1. BaCaB₁₂ in Fm3̄m, #225: DFT-r2SCAN nearest neighbours (B–B) 1.71 Å, nearest neighbours (Ba–B) 3.10 Å, nearest neighbours (Ca–B) 3.10 Å
2. Bi3AlSb2O11 in Pc: DFT-r2SCAN nearest neighbours (Al–O) 1.88 Å, nearest neighbours (Sb–O) 1.96 Å, nearest neighbours (Bi–O) 2.15 Å
3. InGeF₃ in P2₁/m, #11: r²SCAN+rVV10 nearest neighbours (Ge–F) 1.83 Å, nearest neighbours (In–F) 2.59 Å
4. KTl2BS3 in P21/m: r²SCAN+rVV10 nearest neighbours (B–S) 1.81 Å, nearest neighbours (Tl–S) 2.99 Å, nearest neighbours (K–B) 3.19 Å